DFT results

crystal  space group  method  result
Mg6In2N  Fm-3m  DFT-r2SCAN  Fermi-level density of states 0.39 per eV per atom
ZnSnF6  R-3  DFT-r2SCAN  bulk modulus B_0 26 GPa
La₅As₂O₁₀Br  C2/m, no. 12  DFT-r2SCAN  m*_DOS (electrons) 1.0 m_0; N_C (300 K) 2.6e+19 per cm³; spacing of the two lowest CBs 0.36 eV; effective mass of holes 7.7 m_0; valence band DOS mass 12 m_0; N_V (300 K) 1.1e+21 per cm³
Y₃HfFe₈  R3m, no. 160  DFT-r2SCAN  calculated energy gap 0.00 eV
C14H14ClNO2S  P-1  r²SCAN+SOC  hole-band spin splitting 0.00 meV; α (VB spin splitting) 0.00 eV Å; CB spin splitting 0.00 meV; conduction band spin splitting parameter α_c 0.00 eV Å
lead hydroxide chloride  C2/m, no. 12  r²SCAN and r²SCAN+rVV10  total (electronic + ionic) dielectric constant 20.4
Sr₂Pb₂YCu₃O₈  Pmna, no. 53  r²SCAN+U  ΔE_f -1.99 eV per atom
Cr8Rh  I4/mmm  DFT-r2SCAN  Cr 3d partial density of states at the Fermi level per eV per Cr atom 0.47; Rh 4d partial density of states at the Fermi level per eV per Rh atom 1.36
HfVTi₂N₄  Cmmm, no. 65  DFT-PBEsol  minimum optical phonon frequency ω_min at the Γ point (imaginary modes negative) 97.93 cm-1
PtAgAu₆  P4/mmm, no. 123  DFT-r2SCAN  volume per atom 17.2 Å³/atom
K₂TcO₄  C2/m, no. 12  DFT-r2SCAN  net magnetic moment μ 0.00 Bohr magnetons per atom
La₄RhGa₃  Pmm2, no. 25  DFT-r2SCAN  bulk modulus B_0 56 GPa